crystal, space group, case, theory, remark, result
C18H20N2O4S2, P-1, -, r²SCAN+rVV10, -, C11 22.5 GPa; C12 15.5 GPa; C13 9.3 GPa; C22 45.9 GPa; C23 17.7 GPa; C33 20.0 GPa
Zr2NiAl3, R-3m, -, r²SCAN, -, imaginary part of the interband dielectric function at 3 eV 15; imaginary part of the interband dielectric function at 5 eV 9.9
ErAgSn, P63mc, electrons, r²SCAN + spin-orbit coupling, "The undoped crystal's own electrons and holes change the coefficient by 10 μV/K or more up to 10²¹ per cm³ at 300 K, up to 10²¹ at 600 K and up to 10²¹ at 900 K, and the second set's often at heavier doping and lower temperature too. Those values hang on the overlap, and on giving electrons and holes the same relaxation time. r2SCAN can close a real gap. In the DFT code and without spin-orbit coupling, HSE06 gives these bands no gap", Seebeck coefficient S at T = 900 K and doping concentration 1e+18 cm⁻³ -31 uV/K; Seebeck coefficient S at T = 900 K and doping concentration 1e+19 cm⁻³ -31 uV/K; Seebeck coefficient S at T = 900 K and doping concentration 1e+20 cm⁻³ -33 uV/K; Seebeck coefficient S at T = 900 K and doping concentration 1e+21 cm⁻³ -36 uV/K
Cu15Au4Ge, P4/mmm, -, r²SCAN, -, smallest copper–copper separation d_min 2.57 Å; first-neighbor distance r(Cu–Ge) 2.57 Å; first-neighbor distance r(Cu–Au) 2.63 Å
TiTaAlC, P-6m2, -, r²SCAN, -, "ħω_p (intraband, unscreened) 3.43 eV; smallest principal Drude plasma energy ħω_p 2.62 eV; ħω of the lowest plasmon 19.24 eV; total solar absorptance of an opaque surface 49 %; visible light transmission (VLT) through a 10 nm film 31 %; hyperbolic window width 0.00 eV"
LiSr4B3N6, Im-3m, -, r²SCAN, has imaginary modes; without LO-TO splitting, highest optical phonon frequency at Γ 1699 1/cm
BeB2O4, R-3, -, r²SCAN, -, volumetric mass density 3.16 g/cm3; cohesive energy (E_coh) 6.64 eV per atom
YIrSi2, Cmcm, -, r²SCAN, -, "lightness in the CIE L*a*b* color space 78; a* coordinate in CIELAB color space -3; CIE 1976 b* coordinate 11; CIE 1976 a,b chroma 11"
G-phase Ti6Ni16Si7, -, iron dissolved at low concentration, r²SCAN, it replaces Ti, solution energy referenced to the solute chemical potential at saturation 0.39 eV; relaxation volume ΔV_rel -2.1 Å³ per solute atom; impurity magnetic moment 3.3 μB
CrB-type ZrPd, -, -, r²SCAN-L, -, a-axis length 3.381 Å; length of lattice vector b 10.418 Å; lattice constant c 4.370 Å
Ca3Cu2Zn2As4, P-3m1, negative charge carriers (e⁻), HSE06 + spin-orbit coupling, -, Seebeck coefficient S at T = 300 K and doping concentration 1e+18 cm⁻³ -514 uV/K; Seebeck coefficient S at T = 300 K and doping concentration 1e+19 cm⁻³ -324 uV/K; Seebeck coefficient S at T = 300 K and doping concentration 1e+20 cm⁻³ -166 uV/K; Seebeck coefficient S at T = 300 K and doping concentration 1e+21 cm⁻³ -56 uV/K
La2Ni2GaAs, P-6m2, -, vdW-DF3-opt2, -, volume 20.8 Å³ per atom
PrNdNb2O8, I-4, -, r²SCAN, 4f levels left out, formation energy relative to the convex hull 1 meV/atom; volumetric mass density 6.06 g/cm3
SrMg3SnN4, Cm, -, DD-RSH-CAM with spin-orbit coupling, -, calculated bandgap 2.53 eV
CuCoOS, P21/m, -, r²SCAN, -, magnetic moment per atom 0.00 Bohr magnetons per atom
Sr2YFe3O8, P4/mmm, -, r²SCAN, -, bulk modulus B 147 GPa
NpAmO5, C2/c, -, r²SCAN shifted to the HSE06 gap, -, refractive index at 589 nm for light polarized along b 2.52; n(589 nm) at 21° from c 2.67; refractive index at 589 nm for light polarized at 47° to a 2.77
Ba3Ag3Al8, Immm, -, r²SCAN, -, mean Bader effective charge QB of Ba 1.15 e; mean Bader effective charge QB of Ag -1.59 e; mean Bader effective charge QB of Al 0.16 e
InGaP2(100) [zincblende (110)]/ferroelectric orthorhombic HfO2(110) interface, -, -, r²SCAN+rVV10, -, separation work 0.96 J/m2; shortest interatomic distance across the interface 1.85 Å; interface dipole 1.98 eV
SrGeTeO6, P312, "neutral point defect V(Te), tellurium-rich environment", r²SCAN, -, E_f (unrelaxed) 13.84 eV; variation of the total magnetic moment 0.0 μB
MgAs2O6, P-31m, -, r²SCAN, -, calculated direct band gap 4.18 eV
monolayer PtTe2 on Cu(111), -, -, r²SCAN+rVV10, -, unrelaxed work of separation W_sep 1.32 J/m2; height of the monolayer above the substrate surface 2.38 Å; contact work function 4.76 eV; VL shift on addition of the two-dimensional layer -0.181 eV
Ba5Ru2O9Cl2, P63/mmc, T/K = 300, r²SCAN, -, frequency at 50% cumulative lattice thermal conductivity 44 1/cm; frequency at 90% cumulative lattice thermal conductivity 340 1/cm
C5H4N2O3Se2, P-1, -, rVV10, -, volume 11.7 Å³ per atom
ZnVF6, P312, -, r²SCAN, -, magnetic moment per atom 0.12 Bohr magnetons per atom
CaTiPb2O6, P4mm, (001) in-plane biaxial strain of +0.75%, GLLB-SC, -, reciprocal of the direction-averaged inverse hole effective mass 0.870 m_e
K3Pu2ZrTe6, C2/m, -, r²SCAN+rVV10, -, magnetic moment per atom 0.00 Bohr magnetons per atom
rock-salt YTe, Fm-3m, "(110) surface, ending in half a plane of YTe over YTe", r²SCAN+rVV10, -, change in distance of the outermost Y atoms from the slab midplane on relaxation -0.45 Å; change in distance of the outermost Te atoms from the slab midplane on relaxation 0.15 Å
Y6Ni2N, P21/c, -, r²SCAN, -, C11 111 GPa; C12 46.4 GPa; C13 50.8 GPa; C22 108 GPa; C23 48.0 GPa; C33 89.5 GPa
TiRuS3, R-3, -, r²SCAN+rVV10, -, volume 16.5 Å³ per atom
BeMg3Te4, I-42m, -, r²SCAN, -, "lowest zone-centre optic mode frequency (negative when imaginary) 63.55 1/cm; orientationally averaged electronic relative permittivity εr,∞ 5.441; zero-frequency electronic refractive index (directional average) 2.333; signed birefringence (nε − nω) -0.008"
La6CrGe2S14, P1, "(010) surface, ending in S over S and La", r²SCAN, -, average surface energy 0.61 J/m2; directionally averaged mean tensile surface stress f 1.6 N/m